Calculated properties

compound, symmetry, method, remark, result
TiAg2Cs2S4, P4_2/mcm, LAK, -, volume of the conventional unit cell 530.1 Å³; number of formula units Z 2
TaNb3Se6, Pm, PET-OMat-S (machine-learned potential), -, conventional cell volume 207.7 Å³; number of atoms in the cell 10
ordered Zr1.5Ti0.5Ge, Fmm2, r2SCAN, -, volume of the conventional unit cell 458.7 Å³; number of atoms in the cell 24
SnZrPb2O6, Pmm2, MACE-MPA-0+D3(BJ) (machine-learned potential), -, unit cell volume (Z = 1) 144.3 Å³
Pb7STe6, C2/m, r2SCAN, -, unit cell volume 941.7 Å³; number of formula units Z 2; volume per atom 33.63 Å³
GaIr3La2, R-3m, PET-OMat-S (machine-learned potential), -, "unit cell volume (hexagonal axes, Z = 3) 349.5 Å³"
Al4Pd3, Cmmm, r2SCAN, -, unit-cell volume 213.9 Å³; number of formula units Z 2
Ga2Ti2Hf, P4/mbm, r2SCAN, -, unit cell volume (10 atoms) 172.1 Å³; volume per atom 17.21 Å³
AuAgTe2, P3m1, revTPSS, -, unit cell volume 118.5 Å³; number of formula units Z 1
PdCo2RuSi8, P4/mmm, PBE, -, cell volume V 170.3 Å³; number of formula units Z 1
SrCoCmSbO6, Cm, r²SCAN+U, -, unit cell volume 252.8 Å³; number of atoms in the cell 20
In5IrCa, P4/mmm, PBE, -, volume of the unit cell 168.8 Å³; number of atoms in the cell 7
ordered Sn0.5Ge0.5, P6_3/mmc, RPBE, doubtful: it relaxed to a cell whose proportions differ from the given one's by over 8%, volume of the conventional unit cell (4 atoms) 103.7 Å³
MoPt2-type Pt2V, -, "PET-OMATPES (a learned potential that was trained on r²SCAN), at its own relaxed structure and not DFT's", -, volume of the unit cell (Z = 2) 86.58 Å³
FeTlBr4, Pnna, HSE06, not the ground state, conventional cell volume 894.4 Å³; number of atoms in the cell 24
Au2NiMg4, R-3m, r²SCAN+rVV10, -, volume of the conventional unit cell (hexagonal axes) 373.5 Å³; number of formula units Z 3
Co4Al2O9, P-3c1, r2SCAN, -, conventional cell volume 253.8 Å³; number of formula units Z 2; volume per atom 8.460 Å³
Co2C, Pnnm, PBE, -, unit cell volume 54.81 Å³; number of formula units Z 2
Nb3S5Te, Cm, rVV10, -, cell volume V (Z = 2) 387.6 Å³
RuTiCaSrO6, Pmmm, PBE, -, conventional cell volume 120.1 Å³; number of formula units Z 1
ordered Zn0.75Cd0.25Te0.25Se0.75, R3m, PBEsol, -, volume of the unit cell (hexagonal axes) 600.5 Å³; number of atoms in the cell 24
Al5Cu4Rh, P4/m, MACE-MPA-0 (machine-learned potential), -, cell volume 131.9 Å³; number of atoms in the cell 10
TaAgCs2S4, Fddd, PET-MAD-S 1.6 (machine-learned potential), -, volume of the unit cell 2109 Å³; number of formula units Z 8
TeMoN3F3, Cm, PBEsol, doubtful, cell volume 333.0 Å³; number of atoms in the cell 16